[WC] TaCuGe2 [P4/nmm]: unit cell volume = 119.9 Å³, number of formula units Z = 2
[r2SCAN] BaAg2O2 [I41/amd]: unit cell volume = 370.8 Å³, number of formula units Z = 4
[vdW-DF-cx] AgCuGa₂Se₄ [I4̄2m, no. 121]: unit cell volume (16 atoms) = 379.8 Å³, volume per atom = 23.74 Å³
[PBEsol] AuCuPdSn [Ama2, no. 40]: unit cell volume = 256.1 Å³, number of formula units Z = 4, volume per atom = 16.01 Å³
[LAK] AlC₃Nb₄ MAX phase: unit cell volume (16 atoms) = 212.0 Å³
[optB88-vdW] CdSeTe₂Zn₂ [P2, no. 3]: unit cell volume = 162.6 Å³, number of formula units Z = 1
[r2SCAN] NPdZr₂ [P6₃/mmc, no. 194]: unit cell volume = 125.9 Å³, number of atoms in the cell = 8, volume per atom = 15.73 Å³
[PBEsol+D3(BJ)] AsCd₂I [P3m1, no. 156]: unit cell volume (4 atoms) = 125.1 Å³
[SevenNet-l3i5+D3(BJ) (machine-learned potential)] ZrSi3O8 [Cmmm]: unit cell volume (Z = 2) = 219.9 Å³
[r2SCANh] LiLuMo₂O₈ [C2/m, no. 12]: unit cell volume = 345.8 Å³, number of atoms in the cell = 24
[r2SCAN] Sc3SnGe [Pm-3m]: unit cell volume (5 atoms) = 125.0 Å³
[r2SCAN+rVV10] CaZrAsPO8 [Cm]: unit cell volume (Z = 2) = 321.2 Å³